Simulation summary

| Formula | Space group | Method | Band gap Eg including spin-orbit coupling (r2SCAN) [eV] |
|---|---|---|---|
| C11H11N9O3 | P-1 | r2SCAN with spin–orbit coupling | 2.54 |
| Ra3Sc2S6 | I4/mmm | r2SCAN with spin–orbit coupling | 1.41 |
| Cd3TeO6 | P21/c | r2SCAN with spin–orbit coupling | 1.37 |
| BaCu4SeS2 | P4/mmm | r2SCAN with spin–orbit coupling | 0.16 |
| CaPS4 | P-1 | r2SCAN with spin–orbit coupling | 2.68 |
| C18H7F5 | C2/c | r2SCAN with spin–orbit coupling | 1.99 |
| LaAsO4 | I41/a | r2SCAN with spin–orbit coupling | 4.94 |
| Na3OsH7 | P42/mnm | r2SCAN with spin–orbit coupling | 2.92 |